Calculated properties

Crystal & Symmetry & Case & Method & Result \\
\hline
TiP-type HfAs & P63/mmc & - & PBEsol with spin–orbit coupling & free-carrier plasma frequency 2.5 eV; square root of the mean-square Fermi velocity 0.44 ×10⁶ m/s; Fermi-level density of states g(E_F) summed over spin 0.25 per eV per atom; total e–ph coupling constant 0.19; electron-phonon coupling parameter for transport 0.22; phonon energy at 50% of the integrated transport EPC strength λ_tr 13 meV \\
4H-CdBr2 & - & holes in the valence band & r2SCAN with spin–orbit coupling & Seebeck coefficient S at T = 300 K and doping concentration 1e+18 cm⁻³ 672 μV K⁻¹; Seebeck coefficient S at T = 300 K and doping concentration 1e+19 cm⁻³ 475 μV K⁻¹; Seebeck coefficient S at T = 300 K and doping concentration 1e+20 cm⁻³ 292 μV K⁻¹; Seebeck coefficient S at T = 300 K and doping concentration 1e+21 cm⁻³ 131 μV K⁻¹ \\